r²SCAN+U gives CoWO4(CO2) [Pc] a formation energy of -1.8 eV/atom.
r²SCAN+rVV10 with HSE06 band edges predicts that a hexagonal Ta$_{2}$GaC (0001) contact to trigonal Pr$_{2}$O$_{2}$S (0001) (remark: this method failed a lab check: a barrier's change between two metals on one substrate; 4f levels left out) has an electron barrier of 0.69 eV and a hole barrier of 3.19 eV.
HSE gives Ga$_{4}$Tl$_{2}$Te$_{9}$ [P4/m] a theoretical band gap of 1.4 eV.
PET-MAD-S 1.6 (machine-learned potential) gives ZnV$_{4}$C$_{2}$S [P-6m2] a shear modulus (Hill average) of 104.0 GPa, a Young's modulus (Hill average) of 253.2 GPa, an elastic constant C11 of 292.2 GPa, an elastic constant C12 of 69.75 GPa, an elastic constant C13 of 99.39 GPa and an elastic constant C33 of 224.3 GPa.
r²SCAN predicts that the (10-11) surface of ZnGeAs2 [R3m] (ending in half a plane of Zn over As) has a work function of 4.8 eV.
r²SCAN gives cesium tetradecahydrononaborate [P-1] an electron effective mass of 3.70 m_e.
rigid-ion Morse (force field) gives Ba6TiO8 [Fm-3m] a Poisson's ratio (Hill average) of 0.259, a longitudinal speed of sound in a polycrystal of 4.427 km/s, a transverse speed of sound in a polycrystal of 2.525 km/s and an elastic Debye temperature of 305.1 K.
r²SCAN+rVV10 predicts that the 119Sn Mössbauer parameters of SnAgCaTe$_{3}$ [P2$_{1}$/m] has an isomer shift against CaSnO3 or SnO2 (Sn) of 2.97 mm/s, a quadrupole splitting (Sn) of 0.52 mm/s, a field gradient Vzz (Sn) of -6.23 ×10²¹ V/m² and a field gradient's asymmetry (Sn) of 0.24.
r²SCAN gives ScHf4Cu [P4/mmm] a density of 10.81 g/cm³, a mean distance to the nearest neighbour of 2.954 Å, a lattice constant a of 3.124 Å, a lattice constant c of 12.95 Å and a mean distance from the Hf site to its first shell of neighbours of 3.118 Å.
MACE-MPA-0 (machine-learned potential) predicts that ordered Si$_{0.5}$Ge$_{0.5}$ [P3m1] has a lowest optical phonon at the zone centre (negative if imaginary) of 70.90 cm⁻¹.
r²SCAN gives Ru$_{2}$LaP$_{2}$ [P2$_{1}$/m] a formation energy of -1.1 eV/atom.
PBEsol+DMFT gives TiMnIrNi [Pmmm] (remark: not the ground state) a largest lasting moment of a d shell in the paramagnet of 3.254 μB and a largest instantaneous moment of a d shell of 3.478 μB.
r²SCAN predicts that Mg2Ag8Sb [C2/m] (remark: metallic, and in good metals electrons carry most of the heat) has a bulk over shear modulus of 3.48, a longitudinal sound speed of 3.70 km/s, a transverse sound speed of 1.69 km/s, a mean sound speed of 1.90 km/s, a Debye temperature of 215 K and a minimum lattice thermal conductivity of 0.57 W/(m K).
PET-OMAD-S (machine-learned potential) predicts that GaSrSi(11-20) [P-6m2] (10.4-Å-thick slab) has a surface energy of 0.8 J/m2.
r²SCAN gives SnZrAg$_{2}$ [P4/mmm] a shear modulus of 37.8 GPa, a Young's modulus of 101 GPa, a Poisson ratio of 0.33, a density of 8.82 g/cm³, a hydrostatic bulk modulus of 99.2 GPa and a universal anisotropy index of 2.3.
MACE-MPA-0 (machine-learned potential) predicts that MnRb$_{2}$Br$_{4}$ [I4/mmm] (remark: not the ground state) has an elastic constant C44 of 6.52 GPa, a Poisson's ratio (Hill average) of 0.294, a longitudinal speed of sound in a polycrystal of 2.746 km/s, a transverse speed of sound in a polycrystal of 1.483 km/s and an elastic Debye temperature of 148.8 K.